Computed values

chalcopyrite CuInTe2, Pb substituting for In (Pb_In), 1 of 8 replaced | optB88-vdW | theoretical energy gap between occupied and unoccupied states 0.000 eV
SiO2 (space group P1), Fe substituting for Si (site 4 of 4), 1 in 8 | HSE06 hybrid DFT | theoretical energy gap between occupied and unoccupied states 2.440 eV | cell spin magnetic moment 4 Bohr magnetons | largest local spin magnetic moment μ_spin 3.233 Bohr magnetons
strontium arsenide (Sr2As) (space group I4/mmm) | MS1 | theoretical energy gap between occupied and unoccupied states 0.000 eV
Ga4Al3N5P2 (space group Cm) | SOGGA | theoretical energy gap between occupied and unoccupied states 0.000 eV